Computed values

L21 AgAuZn$_{2}$ by DFT (PBEsol) => constant-volume pressure rise per kelvin at 300 K from DFT-PBEsol 8.02 MPa/K, bulk modulus times the square of the mean linear thermal expansion coefficient at 300 K (PBEsol) 52.3 J/(m³ K²)
In$_{3}$GaSe$_{4}$ (Pm), atomically thin sheet, 1L by optB88-vdW (remark: doubtful) => surface ionization energy 6.13 eV
SrCd$_{2}$Si$_{2}$ (I4/mmm) by DFT (PBEsol) (remark: without LO-TO splitting) => highest optical phonon frequency at Γ 418 cm-1
zinc-doped CuGaS$_{2}$ with a dopant concentration of 10^16 cm⁻³, grown at 950 °C with anion and copper shares of 1 and 1 respectively by VASP (PBEsol with hybrid band edges) => log₁₀ of the valence-band hole concentration in cm⁻³ 18.33, log10 dopant solubility [cm^-3] 21.34, chemical-potential supersaturation -1.37 eV
Na2TiN2 (P4/nmm) by hybrid DFT (HSE06) => average volume per atom 12.2 A^3/atom
rock-salt ScSb (Fm-3m) by DFT (PBE) => bulk modulus K 66 GPa [observed: bulk modulus 58 GPa]
ThIr$_{3}$Si$_{2}$ (Imma) by DFT (r2SCAN) => ρ 14.52 g/cm3, cohesive energy E$_{c}$ 7.13 eV/atom, electronic density of states at the Fermi level N(E$_{F}$) 0.22 per eV per atom
Pd$_{2}$Sb (P6$_{3}$/mmc) by DFT (r2SCAN) => fraction of incident solar radiation absorbed by a flat surface 39 %, plasmonic FOM (−Re ε/Im ε) at 800 nm 0.44, power reflection coefficient at 800 nm 58 %, luminous transmittance in daylight (10 nm film) 29 %, variation of reflectance R with polarisation at 800 nm 21 points
Y$_{3}$Sc$_{2}$Ge$_{3}$ (P6$_{3}$/mcm) by DFT (PBE) => magnetic moment per atom 0.00 μB/atom
LaMoN$_{3}$ (C2/c) by DFT (r2SCAN) => average volume per atom 16.3 A^3/atom
CsCuTe (P6$_{3}$/mmc) by DFT (r2SCAN) => average volume per atom 33.7 A^3/atom
Hf2Pd (I4/mmm), -0.5% biaxial strain in the (001) plane by SevenNet-0 (machine-learned potential) => lowest zone-centre optic mode frequency (negative when imaginary) 85.45 cm-1